formula, symmetry, method, remark, result, measured
BaCl6PuTl, Cc, r2SCAN+U, -, convex hull distance ΔE_hull 59 meV/atom; D_calc 4.94 g cm⁻³, -
Cs2PuI4Cl2, C2/m, r2SCAN+rVV10, -, convex hull distance ΔE_hull 20 meV/atom; atomisation energy per atom 3.28 eV atom⁻¹; D_calc 4.92 g cm⁻³; SOC-corrected formation energy -1.766 eV atom⁻¹, -
Au3Lu3Sb4, I-43d, r2SCAN, -, convex hull distance ΔE_hull 0.0 meV/atom; atomisation energy per atom 4.13 eV atom⁻¹; D_calc 11.34 g cm⁻³; SOC-corrected formation energy -0.807 eV atom⁻¹, -
Br6Hg7P4Sn, P213, r2SCAN+rVV10, -, convex hull distance ΔE_hull 0.0 meV/atom; atomisation energy per atom 2.18 eV atom⁻¹; D_calc 7.17 g cm⁻³; SOC-corrected formation energy -0.427 eV atom⁻¹, -
NaCoFeF6, P-31c, r2SCAN+U, -, convex hull distance ΔE_hull 17 meV/atom; D_calc 3.63 g cm⁻³, -
N4NdPm2Pr, P2/m, r2SCAN, 4f levels left out, convex hull distance ΔE_hull 3 meV/atom; D_calc 7.70 g cm⁻³, -
scheelite-type BaMoO4, I41/a, r2SCAN, -, convex hull distance ΔE_hull 0.0 meV/atom; atomisation energy per atom 5.93 eV atom⁻¹; D_calc 4.91 g cm⁻³, density = 4.975 g/cm³ (298 K)
CeLa3Na4Se8, R-3m, r2SCAN+rVV10, -, convex hull distance ΔE_hull 0.0 meV/atom; atomisation energy per atom 4.70 eV atom⁻¹; D_calc 4.77 g cm⁻³, -